Calculated properties

[r²SCAN+rVV10] spinel magnesium scandium selenide [Fd3̄m]: cell volume V (56 atoms) = 1380 Å³